First-principles data

formula, symmetry, functional, remark, result
AlBi₃O₃₆Ta₁₂, "Cm, #8", HSEsol, -, conventional cell volume (Z = 2) 1347 Å³; volume per atom 12.95 Å³
InNb₃Zn₂, "P4/mmm, #123", MACE-MPA-0 (machine-learned potential), -, conventional cell volume (Z = 1) 103.5 Å³; volume per atom 17.25 Å³
AsCuIn₂Se₂, "I4̄m2, #119", DFT (PBEsol), -, conventional cell volume 305.2 Å³; number of formula units Z 2
B₂CoFe₂, "P4/mbm, #127", DFT (r2SCAN), doubtful, conventional cell volume (10 atoms) 86.69 Å³
ScTa3O6, R-3, DFT (r2SCAN), -, conventional cell volume (hexagonal axes) 814.2 Å³; number of formula units Z 6; volume per atom 13.57 Å³
Y3Sc3In2N8, P2/m, DFT (r2SCAN), -, conventional cell volume (Z = 1) 207.7 Å³; volume per atom 12.98 Å³
B₂LiNi₃, "Cccm, #66", DFT (PBE), -, conventional cell volume 235.7 Å³; number of formula units Z 4
Al₂Mg₂S₂Se₃, "P3̄m1, #164", rev-vdW-DF2, -, conventional cell volume (Z = 1) 199.2 Å³; volume per atom 22.13 Å³
BaNa₂Se₄Si, "I4̄2m, #121", DFT (r2SCAN), -, conventional cell volume 449.4 Å³; number of atoms in the cell 16; volume per atom 28.08 Å³
Au₆NbS₈Ta, "P4̄m2, #115", DFT (PBEsol), -, conventional cell volume 401.6 Å³; number of atoms in the cell 16; volume per atom 25.10 Å³
zinc-blende boron phosphide, -, DFT (PBE), -, conventional cell volume (8 atoms) 93.97 Å³; volume per atom 11.75 Å³
AsBaSb, "Cmcm, #63", r2SCAN+rVV10, -, conventional cell volume 380.4 Å³; number of formula units Z 4